Within HSE06, AlN is found to have a magnetic moment per formula unit of 0.00 μB.
Within r2SCAN, Mn2Ni4InGa in R-3m, no. 166 (remark: another spin order may be lower) is found to have a magnetic moment of 9.25 μB/formula unit.
Within B1WC, Gd3RbK2S6 in C2/m (remark: another spin order may be lower) is found to have a magnetic moment of 21.0 μB/formula unit.
LaNiO3 in R-3c was studied in r2SCAN, where its net magnetic moment equals 1.0 μB/formula unit.
Pb3SnTe4 in R-3m, no. 166 was studied in r²SCAN+rVV10, where its total spin moment equals 0.00 μB per formula unit.
Within PBEsol, TlInS2 in I4/mcm, no. 140 is found to have a total magnetic moment of 0.00 μB per formula unit.
Within LDA, AuCu3-type ScGa3 is found to have a magnetic moment of 0.00 μB/formula unit.
BaZr2F10 in C2/c, no. 15 was studied in PBE0, where its net moment equals 0.00 μB/formula unit.
Within r2SCAN, NdCuW2O8 in P-1, no. 2 (remark: 4f moments left out) is found to have a magnetic moment of 0.00 μB/formula unit.
Within r2SCAN, KNaW2O6 in P4/mmm, no. 123 is found to have a net moment of 0.00 μB/formula unit.
Within PBE, Ta3Fe8Al in P3m1, no. 156 is found to have a total spin moment per formula unit of 0.00 μB.
MoNiB in Cmcm, no. 63 was studied in r2SCAN, where its magnetic moment per formula unit equals 0.00 μB.
MoTe in P63/m, no. 176 was studied in r²SCAN+rVV10, where its total magnetic moment equals 0.00 μB per formula unit.
RbReO4 in P21/c, no. 14 was studied in r2SCAN, where its total magnetic moment per formula unit equals 0.00 μB.
NaPdF6 in R-3, no. 148 was studied in r2SCAN, where its total magnetic moment equals 1.00 μB per formula unit.
Within LDA (VWN), MgMn2Se4 in Fd-3m is found to have a net moment of 4.45 μB/formula unit.